First-principles data

gallium antimonide (GaSb), He_i diffusion, zinc-blende, neutral charge state by r²SCAN -> migration barrier (in all three dimensions) 0.58 eV
Si3N4, K migration by the interstitial mechanism, β-phase, charge +1 by RPA+ on HSE06's orbitals (remark: this method missed its lab check) -> migration barrier (along [0 0 1]) 0.09 eV
titanium dioxide (TiO2), Mn_i diffusion, rutile, 3+ charge state, unpaired electrons: 4 by HSE (remark: this method missed its lab check) -> migration barrier (along [0 0 1]) 0.57 eV
boron nitride (BN), S_i diffusion, hexagonal, neutral charge state by HSE (remark: this method missed its lab check) -> migration barrier (within the (0 0 1) plane) 0.14 eV
carbon (C) (Fd-3m), Ti_i diffusion, diamond-cubic, neutral charge state by HSE -> migration barrier (in all three dimensions) 1.40 eV
Al4 C4 Hf1 (P-3m1), Al_i diffusion, path: the easiest by r²SCAN on a learned potential's paths -> migration barrier 1.28 eV
scandium oxide (Sc2O3), migration of the scandium vacancy, bixbyite, 3- charge state by RPA+ on r²SCAN's orbitals (remark: not checked against measurements) -> migration barrier (one hop, over the second shortest distance, 3.26 Å) 2.84 eV
hexagonal niobium disilicide, Si_i diffusion, path: the easiest by r²SCAN on a learned potential's paths -> migration barrier 0.53 eV
yttrium oxyfluoride (YOF), migration of the fluorine vacancy, rhombohedral, 1+ charge state by HSE (remark: not checked against measurements) -> migration barrier (one hop, over the shortest distance, 2.58 Å) 0.10 eV
tungsten disulfide (WS2) (P63/mmc), Cl_i diffusion, bulk 2H, 1+ charge state by r²SCAN -> migration barrier (within the (0 0 1) plane) 0.09 eV
silica (SiO2), migration of the N_O–V_O pair, α-quartz, 1- charge state by CCSD(T) embedded in RPA+ (remark: At the highest saddle the closed shell isn't the lowest electronic state; A doubles amplitude reaches 0.21, so one determinant may be a poor start; this method missed its lab check) -> migration barrier (along [0 0 1]) 5.02 eV
indium oxide (In2O3), Ge_i diffusion, bixbyite, 2+ charge state by RPA+ on HSE06's orbitals (remark: this method missed its lab check) -> migration barrier (in all three dimensions) 0.85 eV
zinc-blende boron arsenide, vacancy-mediated zinc diffusion on the boron sublattice, 4- charge state by r²SCAN (remark: The guest and the vacancy have formal charges of one sign, so they may repel, and be kept together only by the definition; In r2SCAN a form with the empty site further from the guest, or the host further rearranged, lies up to 0.2 eV below the lowest compact form; The r2SCAN search in 216 sites also met a path whose top is at only about 3.1 eV) -> migration barrier (in all three dimensions) 3.75 eV, top of the highest hop in which the guest moves 1.47 eV
gallium phosphide (GaP), Hf_i diffusion, zinc-blende, neutral charge state, unpaired electrons: 2 by RPA+ on HSE06's orbitals -> migration barrier (in all three dimensions) 1.27 eV
zirconia (ZrO2), migration of the zirconium vacancy, monoclinic, 4- charge state by CCSD(T) embedded in RPA+ (remark: not checked against measurements) -> migration barrier (one hop, over the shortest distance, 3.35 Å) 2.15 eV